DFT results

r2SCAN run on ordered In0.5Ga0.5O (space group #139) finished: magnetic moment = 0.00 μB per atom
r2SCAN run on Ni2BiSb (space group P-6m2) finished: magnetic moment = 0.00 μB per atom
r2SCAN run on K3Pu2O7 (space group I4/mmm) finished: magnetic moment = 0.00 μB per atom
r2SCAN run on Mn5Pd6Ga (space group Immm) finished: magnetic moment = 0.00 μB per atom
PBEsol run on Fe2Ir (space group #63) (remark: not the ground state; doubtful) finished: magnetic moment = 0.02 μB per atom
r2SCAN+rVV10 run on CaRuO4 (space group #88) finished: magnetic moment = 0.00 μB per atom
r2SCAN run on Ba6Ti7Ta9O42 (space group #143) finished: magnetic moment = 0.00 μB per atom
r2SCAN+U run on elpasolite-type (NH4)2NaFeF6 finished: magnetic moment = 0.00 μB per atom
r2SCAN+U run on Np3O8 (space group Cmmm) finished: magnetic moment = 0.00 μB per atom
r2SCAN run on Pa3PuN7 (space group #63) finished: magnetic moment = 0.00 μB per atom
r2SCAN+U run on MgV2O4 (space group P1) finished: magnetic moment = 0.14 μB per atom
r2SCAN run on RbWSbO6 (space group #91) finished: magnetic moment = 0.00 μB per atom